r²SCAN+SOC gives ZrCo6Zn6 (Immm) a local orbital moment on Zr for spin quantisation along the c axis of 0.000 Bohr magnetons and an orbital moment of Zr for a-axis magnetisation of -0.002 Bohr magnetons.
r²SCAN+SOC gives cobalt monoarsenide (#62) an orbital moment of Co for a-axis magnetisation of 0.010 Bohr magnetons and a m_orb(Co) for M ∥ b of 0.007 Bohr magnetons.
r²SCAN+SOC gives intermetallic NiPt2 (#139) a μ_orb of Ni (spins ∥ [110]) of 0.000 Bohr magnetons.
r²SCAN+SOC predicts that CrCo4Ni (P4/mmm) has a local orbital moment on Cr for spin quantisation along the c axis of -0.002 Bohr magnetons, a local orbital moment on Ni for spin quantisation along the c axis of 0.039 Bohr magnetons, an orbital moment of Cr for a-axis magnetisation of -0.006 Bohr magnetons and an orbital moment of Ni for a-axis magnetisation of 0.044 Bohr magnetons.
r²SCAN+SOC gives silver nickel tin sulfide (AgNiSnS4) (#74) a m_orb(Ag) for M ∥ b of 0.005 Bohr magnetons and a m_orb(Ni) for M ∥ b of 0.045 Bohr magnetons.
r²SCAN+SOC predicts that francium potassium molybdenum chloride (Fr2KMoCl6) (#225) has a local orbital moment on Mo for spin quantisation along the c axis of -0.055 Bohr magnetons and an orbital moment of Mo for a-axis magnetisation of -0.055 Bohr magnetons.
r²SCAN+SOC predicts that intermetallic Sc2Fe3Al (#194) has a local orbital moment on Sc for spin quantisation along the c axis of -0.003 Bohr magnetons and an orbital moment of Sc for a-axis magnetisation of -0.002 Bohr magnetons.
r²SCAN+SOC predicts that intermetallic Ti2VPd (#131) has a local orbital moment on V for spin quantisation along the c axis of -0.027 Bohr magnetons and an orbital moment of V for a-axis magnetisation of -0.019 Bohr magnetons.
r²SCAN+SOC gives intermetallic Ni3Cu (#221) an orbital moment of Ni for a-axis magnetisation of 0.044 Bohr magnetons and an orbital moment of Cu for a-axis magnetisation of 0.002 Bohr magnetons.
r²SCAN+SOC predicts that intermetallic MnNiCuIn (#216) has an orbital moment of Mn for a-axis magnetisation of 0.009 Bohr magnetons, an orbital moment of Ni for a-axis magnetisation of 0.023 Bohr magnetons and an orbital moment of Cu for a-axis magnetisation of 0.004 Bohr magnetons.
r²SCAN+SOC gives chromium manganese arsenide (CrMnAs2) (#164) a μ_orb of Cr (spins ∥ [4 −4 1]) of -0.013 Bohr magnetons, a μ_orb of Mn (spins ∥ [4 −4 1]) of 0.014 Bohr magnetons, a μ_orb of As (spins ∥ [4 −4 1]) of 0.003 Bohr magnetons, a μ_orb of Cr (spins ∥ [110]) of -0.013 Bohr magnetons, a μ_orb of Mn (spins ∥ [110]) of 0.015 Bohr magnetons and a μ_orb of As (spins ∥ [110]) of 0.003 Bohr magnetons.
r²SCAN+SOC predicts that intermetallic CoPd3 (#194) has a local orbital moment on Co for spin quantisation along the c axis of 0.084 Bohr magnetons, a local orbital moment on Pd for spin quantisation along the c axis of 0.034 Bohr magnetons, a μ_orb of Co (spins ∥ [120]) of 0.084 Bohr magnetons and a μ_orb of Pd (spins ∥ [120]) of 0.030 Bohr magnetons.
r²SCAN+SOC gives Mg6ZnVO8 (P4/mmm) a local orbital moment on V for spin quantisation along the c axis of -0.023 Bohr magnetons and an orbital moment of V for a-axis magnetisation of -0.022 Bohr magnetons.
r²SCAN+SOC predicts that intermetallic Fe15Co (#221) has an orbital moment of Co for a-axis magnetisation of 0.067 Bohr magnetons.
r²SCAN+SOC predicts that BiCu3O2(SeO3)2Br (#59) has a local orbital moment on Br for spin quantisation along the c axis of 0.004 Bohr magnetons and a m_orb(Br) for M ∥ b of 0.003 Bohr magnetons.
r²SCAN+SOC gives intermetallic TiMnIr2 (#225) an orbital moment of Ti for a-axis magnetisation of 0.004 Bohr magnetons, an orbital moment of Mn for a-axis magnetisation of 0.031 Bohr magnetons and an orbital moment of Ir for a-axis magnetisation of 0.031 Bohr magnetons.
r²SCAN+SOC predicts that intermetallic VFeRhPd (#99) has a local orbital moment on V for spin quantisation along the c axis of -0.009 Bohr magnetons.
r²SCAN+SOC gives lanthanum titanium gold germanide (La2TiAu3Ge4) (#115) a μ_orb of La (spins ∥ [110]) of -0.002 Bohr magnetons.
r²SCAN+SOC gives yttrium magnesium vanadium sulfide (Y3Mg2VS8) (#166) a μ_orb of V (spins ∥ [110]) of -0.035 Bohr magnetons.
r²SCAN+SOC predicts that manganese cobalt ruthenium germanide (MnCoRuGe) (#216) has a μ_orb of Ru (spins ∥ [110]) of -0.003 Bohr magnetons and a μ_orb of Ge (spins ∥ [110]) of 0.000 Bohr magnetons.
r²SCAN+SOC gives Co2FeAl (P4/mmm) a local orbital moment on Co for spin quantisation along the c axis of 0.031 Bohr magnetons.
r²SCAN+SOC gives intermetallic VNi2Rh5 (#42) a m_orb(V) for M ∥ b of -0.009 Bohr magnetons, a m_orb(Ni) for M ∥ b of 0.056 Bohr magnetons and an orbital moment of V for a-axis magnetisation of -0.008 Bohr magnetons.
r²SCAN+SOC gives intermetallic TiVIr2 (#38) a m_orb(Ti) for M ∥ b of 0.007 Bohr magnetons, a m_orb(V) for M ∥ b of 0.024 Bohr magnetons, a m_orb(Ir) for M ∥ b of -0.004 Bohr magnetons, a local orbital moment on Ti for spin quantisation along the c axis of 0.000 Bohr magnetons and a local orbital moment on V for spin quantisation along the c axis of 0.009 Bohr magnetons.
r²SCAN+SOC gives intermetallic Ti2Co2In (#71) a local orbital moment on Ti for spin quantisation along the c axis of -0.001 Bohr magnetons, a local orbital moment on Co for spin quantisation along the c axis of 0.052 Bohr magnetons and an orbital moment of Co for a-axis magnetisation of 0.040 Bohr magnetons.